Computed values

Calculations on tetragonal Sn₃HfO₈ in No. 115 (at 2.5 GPa) with PET-MAD-S 1.6+D3(BJ) (machine-learned potential) yield a lowest zone-center optical phonon frequency (negative if imaginary) of 34.77 cm-1.